First-principles data

RhRuCa2Ge2 (P-4m2, #115) was studied in r2SCAN, where its size of the Ru NMR quadrupolar coupling C_Q equals 37.0 MHz, its maximum ruthenium nuclear quadrupole resonance (NQR) frequency equals 11.1 MHz, its EFG tensor eigenvalue V_zz for Rh equals 4.94 ×10²¹ V/m², its electric field gradient asymmetry η at the rhodium nucleus equals 0.00, its EFG tensor eigenvalue V_zz for Ge equals 2.05 ×10²¹ V/m² and its electric field gradient asymmetry η at the germanium nucleus equals 0.04.
SrSc2Te4 (Pnma) was studied in r2SCAN+rVV10, where its formation energy relative to the convex hull equals 0.0 meV per atom, its atomization energy per atom equals 4.53 eV/atom, its ρ equals 5.32 g cm⁻³ and its formation energy with SOC equals -1.611 eV/atom.
Within rev-vdW-DF2, PtPb3S7Te (R3m, #160) (remark: doubtful: differences from other cells or methods may come from unequal k-meshes, smearings or other settings) is found to have a min. optical phonon freq. at Γ (imag. as negative) of 12.52 cm⁻¹.
Within r2SCAN, Pt5Pd2Co (I4/mmm, #139) is found to have a magnitude of the spin contribution to the cobalt magnetic moment in the presence of SOC of 2.32 Bohr magnetons.
Ce4NS3Cl3 (Cmc21, #36) was studied in r2SCAN, where its total magnetic moment per atom equals 0.18 μB per atom.
Within r2SCAN, BiGa2Mg4 (I-4m2, #119) is found to have a reflectance at 450 nm of 66 %, a reflectance at 550 nm of 61 %, a reflectance at 633 nm of 62 % and a reflectance at 650 nm of 62 %.
zinc metagermanate ilmenite (+2.25% shear strain between [0001] and [1-100]) was studied in DD-RSH-CAM, where its computed minimum direct band gap equals 6.030 eV.
Within PET-OMat-S (machine-learned potential), a Na_Pb center in orthorhombic lead(II) oxide (1 in 16) (remark: doubtful: it includes the strain energy of another functional's geometry) is found to have a substitution energy of 0.02 eV.
A 2D form of AlB7N4P4 (Cm, #8) (2 layers) was studied in r2SCAN+D3(BJ) (remark: doubtful), where its energy of cleavage equals 0.46 J/m^2.
Measurements on GaN (P63mc) find a formation enthalpy of -160 kJ/mol. zincblende gallium nitride (F-43m, #216) was studied in r2SCAN, where its formation energy from the elements equals -0.62 eV/atom.
BiBaLi (P63/mmc, #194) (at 300 K) was studied in r2SCAN+rVV10, where its frequency at 50% cumulative lattice thermal conductivity equals 46 cm⁻¹ and its frequency at 90% cumulative lattice thermal conductivity equals 70 cm⁻¹.
ordered YSn0.5Ge0.5 (Amm2, #38) (1 + 1 superlattice) was studied in MACE-MPA-0 (machine-learned potential), where its atomic volume equals 25.4 Å³/atom.